DFT results

Formula & Space group & Functional & Volume of the conventional unit cell (22 atoms) [Å³] & Volume per atom [Å³] \\
\hline
C4H12I4N2 & P-1 & HSE06+D3 & 327.4 & 14.88 \\